cubic ScZr3N in Pm-3m, No. 221
functional: r2SCAN, from the Fermi surface
average plasma frequency ω_p: 3.37 eV